Calculated properties

## SrFe3O5 in Cmcm
r2SCAN+U results
formation energy per atom: -1.98 eV/atom

## CrTi₂O₅ in P2/m
r2SCAN+U results
largest atomic magnetic moment: 3.14 μ_B
net magnetization: 0.00 T
energy by which FM order is favored over the best competing order: -137 meV per magnetic atom

## Cs₃RbAgI₃ in R-3m
r2SCAN+rVV10 results
remark: without LO-TO splitting
top zone-centre optical mode: 85 cm⁻¹

## SrCa₃Pd in P4/mmm, wavelength: 633, thickness: 10
PBEsol, from the optical spectrum results
ωp,intra: 3.32 eV